First-principles data

r²SCAN+rVV10 run on TlAcSn₂Cl₈ (thallium actinium tin chloride) (P1̄) finished: formation energy relative to the convex hull = 68 meV per atom, E_coh = 3.71 eV per atom, theoretical density = 4.83 g/cc, spin-orbit-corrected formation energy per atom = -1.724 eV per atom
r²SCAN+rVV10 run on C₈H₂₀N₂O₂Sn (Aea2) finished: formation energy relative to the convex hull = 153 meV per atom, E_coh = 4.10 eV per atom, theoretical density = 1.72 g/cc, spin-orbit-corrected formation energy per atom = -0.249 eV per atom